[r²SCAN] ScSn2 on InGaAs2(001): interface energy = 0.06 J/m²
[r²SCAN] Ni2Si on AlP(001): interface energy = 1.48 J/m²
[r²SCAN] MoP on 3C-SiC(001): interface energy = 1.50 J/m²
[r²SCAN] NbAu2 on ZnO(0001): interface energy = -0.01 J/m²